Simulation summary

Al₇BN₈ (#8) / r2SCAN / u_rms(Al) along a at 298 K 0.057 angstrom / root-mean-square displacement of aluminum atoms along b at 298 K 0.054 angstrom / rms vibrational amplitude of aluminum in the c direction at 298 K 0.055 angstrom / u_rms(B) along a at 298 K 0.061 angstrom / root-mean-square displacement of boron atoms along b at 298 K 0.069 angstrom / rms vibrational amplitude of boron in the c direction at 298 K 0.064 angstrom
silver scandium zirconium selenide (AgScZrSe₄) (#74) / r2SCAN+rVV10 / u_rms(Zr) along a at 298 K 0.106 angstrom / root-mean-square displacement of zirconium atoms along b at 298 K 0.128 angstrom / rms vibrational amplitude of zirconium in the c direction at 298 K 0.110 angstrom / u_rms(Se) along a at 298 K 0.105 angstrom / root-mean-square displacement of selenium atoms along b at 298 K 0.110 angstrom / rms vibrational amplitude of selenium in the c direction at 298 K 0.104 angstrom
strontium rhodium fluoride (SrRhF₆) (#2) / r2SCAN / u_rms(Sr) along a at 298 K 0.104 angstrom / root-mean-square displacement of strontium atoms along b at 298 K 0.114 angstrom / rms vibrational amplitude of strontium in the c direction at 298 K 0.114 angstrom / u_rms(Rh) along a at 298 K 0.082 angstrom / root-mean-square displacement of rhodium atoms along b at 298 K 0.085 angstrom / rms vibrational amplitude of rhodium in the c direction at 298 K 0.087 angstrom
barium lanthanum sulfide (Ba₃LaS₄) (#13) / r2SCAN+rVV10 / u_rms(Ba) along a at 298 K 0.097 angstrom / root-mean-square displacement of barium atoms along b at 298 K 0.095 angstrom / rms vibrational amplitude of barium in the c direction at 298 K 0.098 angstrom / u_rms(La) along a at 298 K 0.092 angstrom / root-mean-square displacement of lanthanum atoms along b at 298 K 0.089 angstrom / rms vibrational amplitude of lanthanum in the c direction at 298 K 0.091 angstrom
SrSiTeO₆ (#149) / r2SCAN / rms vibrational amplitude of strontium in the c direction at 298 K 0.070 angstrom / rms thermal displacement of Sr atoms normal to the c axis at 298 K 0.088 angstrom / rms vibrational amplitude of silicon in the c direction at 298 K 0.075 angstrom / rms thermal displacement of Si atoms normal to the c axis at 298 K 0.059 angstrom / rms vibrational amplitude of tellurium in the c direction at 298 K 0.068 angstrom / rms thermal displacement of Te atoms normal to the c axis at 298 K 0.053 angstrom
SrCu (P63/mmc) / r2SCAN+rVV10 / rms vibrational amplitude of strontium in the c direction at 298 K 0.126 angstrom / rms thermal displacement of Sr atoms normal to the c axis at 298 K 0.127 angstrom / rms vibrational amplitude of copper in the c direction at 298 K 0.141 angstrom / rms thermal displacement of Cu atoms normal to the c axis at 298 K 0.115 angstrom
monoclinic caesium hydrogen sulphate / r2SCAN / u_rms(Cs) along a at 298 K 0.152 angstrom / root-mean-square displacement of cesium atoms along b at 298 K 0.169 angstrom / rms vibrational amplitude of cesium in the c direction at 298 K 0.167 angstrom / u_rms(H) along a at 298 K 0.190 angstrom / root-mean-square displacement of hydrogen atoms along b at 298 K 0.210 angstrom / rms vibrational amplitude of hydrogen in the c direction at 298 K 0.192 angstrom
MgInAlTe4 (I-4) / r2SCAN+rVV10 / rms vibrational amplitude of magnesium in the c direction at 298 K 0.144 angstrom / rms thermal displacement of Mg atoms normal to the c axis at 298 K 0.132 angstrom / rms vibrational amplitude of indium in the c direction at 298 K 0.120 angstrom / rms thermal displacement of In atoms normal to the c axis at 298 K 0.132 angstrom / rms vibrational amplitude of aluminum in the c direction at 298 K 0.118 angstrom / rms thermal displacement of Al atoms normal to the c axis at 298 K 0.119 angstrom